Formula, Method, Remark, Result
"a-Al2O3–TiO2–SiO2 (47.1 mol% Al2O3, 29.4 mol% TiO2, 23.5 mol% SiO2)", r2SCAN with HSE06's shift, a learned potential made the glass, calculated Tauc gap 4.398 eV; optical constant n at 633 nm 1.801
"a-HfO2–Lu2O3–Al2O3 (73.4 mol% HfO2, 21.5 mol% Lu2O3, 5.1 mol% Al2O3)", r2SCAN with HSE06's shift, a learned potential made the glass, calculated Tauc gap 5.514 eV; optical constant n at 633 nm 2.027
"a-Al2O3–ZrO2 (85.2 mol% Al2O3, 14.8 mol% ZrO2)", r2SCAN with HSE06's shift, a learned potential made the glass, calculated Tauc gap 5.591 eV; optical constant n at 633 nm 1.722
"a-SiO2–GeO2–B2O3–P2O5 (48.8 mol% SiO2, 32.1 mol% GeO2, 9.5 mol% B2O3, 9.5 mol% P2O5)", r2SCAN with HSE06's shift, a learned potential made the glass, calculated Tauc gap 5.34 eV; optical constant n at 633 nm 1.530
"a-GeO2–TiO2–SiO2 (45 mol% GeO2, 40 mol% TiO2, 15 mol% SiO2)", r2SCAN with HSE06's shift, a learned potential made the glass, calculated Tauc gap 4.541 eV; optical constant n at 633 nm 1.854
"a-Al2O3–HfO2 (49.3 mol% Al2O3, 50.7 mol% HfO2)", r2SCAN with HSE06's shift, a learned potential made the glass, calculated Tauc gap 5.905 eV; optical constant n at 633 nm 1.854
a-Si0.88Al0.07Ca0.05O0.75N0.78, r2SCAN with HSE06's shift, a learned potential made the glass, calculated Tauc gap 5.064 eV; optical constant n at 633 nm 1.806
a-Ge29Si13Sb19Se39 (at.%), r2SCAN with HSE06's shift, "a learned potential made the glass; this method failed a lab check: Tauc gap, between like materials", calculated Tauc gap 0.822 eV
"a-SiO2–BaO (62 mol% SiO2, 38 mol% BaO)", r2SCAN with HSE06's shift, a learned potential made the glass, calculated Tauc gap 6.138 eV; optical constant n at 633 nm 1.635
a-Si31Te5Se64 (at.%), r2SCAN with HSE06's shift, "a learned potential made the glass; this method failed a lab check: Tauc gap, between like materials", calculated Tauc gap 2.361 eV
a-Ge28As23Te30Se19 (at.%), r2SCAN with HSE06's shift, "a learned potential made the glass; this method failed a lab check: Tauc gap, between like materials", calculated Tauc gap 0.709 eV
amorphous Ge14Si14As8Te64, r2SCAN with HSE06's shift, "a learned potential made the glass; this method failed a lab check: Tauc gap, between like materials", calculated Tauc gap 0.677 eV
"a-B2O3–CaO–SiO2 (23.5 mol% B2O3, 42 mol% CaO, 34.6 mol% SiO2)", r2SCAN with HSE06's shift, a learned potential made the glass, calculated Tauc gap 6.74 eV; optical constant n at 633 nm 1.615
a-Si0.94Al0.06O0.16N1.2, r2SCAN with HSE06's shift, a learned potential made the glass, calculated Tauc gap 4.717 eV; optical constant n at 633 nm 1.969
"a-SiO2–Al2O3 (76.5 mol% SiO2, 23.5 mol% Al2O3)", r2SCAN with HSE06's shift, a learned potential made the glass, calculated Tauc gap 6.589 eV; optical constant n at 633 nm 1.504
a-Hf0.56Ba0.44O0.9N0.44, r2SCAN with HSE06's shift, a learned potential made the glass, calculated Tauc gap 3.434 eV; optical constant n at 633 nm 2.126
"a-In2O3–ZnO–SnO2–WO3 (18.3 mol% In2O3, 30.8 mol% ZnO, 27.2 mol% SnO2, 23.7 mol% WO3)", r2SCAN with HSE06's shift, a learned potential made the glass, calculated Tauc gap 3.33 eV; optical constant n at 633 nm 2.060
"a-Ta2O5–SiO2–HfO2 (38.9 mol% Ta2O5, 47.2 mol% SiO2, 13.9 mol% HfO2)", r2SCAN with HSE06's shift, a learned potential made the glass, calculated Tauc gap 4.944 eV; optical constant n at 633 nm 1.891
a-Ge44Te18Se7S31 (at.%), r2SCAN with HSE06's shift, "a learned potential made the glass; this method failed a lab check: Tauc gap, between like materials", calculated Tauc gap 0.835 eV
amorphous Si70Ba30 oxide, r2SCAN with HSE06's shift, a learned potential made the glass, calculated Tauc gap 6.136 eV; optical constant n at 633 nm 1.602
amorphous Si79Ti13Al8 oxide, r2SCAN with HSE06's shift, a learned potential made the glass, calculated Tauc gap 4.694 eV; optical constant n at 633 nm 1.550
"a-Nb2O5–HfO2–Ta2O5–TiO2 (34.8 mol% Nb2O5, 43.5 mol% HfO2, 10.1 mol% Ta2O5, 11.6 mol% TiO2)", r2SCAN with HSE06's shift, a learned potential made the glass, calculated Tauc gap 4.315 eV; optical constant n at 633 nm 2.096
"a-SiO2–P2O5–B2O3–Al2O3 (78 mol% SiO2, 12.2 mol% P2O5, 5.5 mol% B2O3, 4.3 mol% Al2O3)", r2SCAN with HSE06's shift, a learned potential made the glass, calculated Tauc gap 7.587 eV; optical constant n at 633 nm 1.487
amorphous Si95Zn5 oxide, r2SCAN with HSE06's shift, a learned potential made the glass, calculated Tauc gap 6.971 eV; optical constant n at 633 nm 1.482